Computed values

r2SCAN+rVV10 gives NbSe2 [P-6m2] a magnetisation of 0.14 T and a spin polarisation at Fermi level of -57 %.

DFT-r2SCAN gives B₂Co₂Pr [I4/mmm] a superconducting temperature at other mu star without 4f moments (0.10) of 0.15 K and a superconducting temperature at other mu star without 4f moments (0.16) of 0.00 K.

DFT-HSE06 gives Fe₃MnO₁₆P₄ [Pm] a sizes of the largest moments within atomic spheres (Fe) of 4.03 μB and a sizes of the largest moments within atomic spheres (Mn) of 3.28 μB.

r2SCAN + spin-orbit coupling gives CoIr3 [Pmmn] a spin magnetisation of 0.63 T.

DD-RSH-CAM predicts that the N(O) defect in KLi₄NbO₅ [P-1] (site 2i at 0.42 0.71 0.87) (remark: further charges may be stable) has a transition level above valence band (0/-1) of 3.32 eV and a transition level below conduction band (0/-1) of 4.28 eV.

DFT-r2SCAN gives Au₃Pt₂ [R-3m] a density of states within about 0.2 eV of the Fermi level of 0.433 states/eV per atom.

DFT-PBEsol gives Ge₂Mo₂SiTi₃W [Amm2] a formation energy of -0.53 eV per atom.

HSE06+D3(BJ) predicts that Bi2Te3-type In₂Te₃ [R-3m] (+4.5% uniaxial strain along [11-20], other dimensions held) has a calculated band gap of 0.00 eV. In experiments on unstrained In2Te3 (sphalerite, high-temperature, F-43m), the band gap is 1.0 eV (298 K, approximate).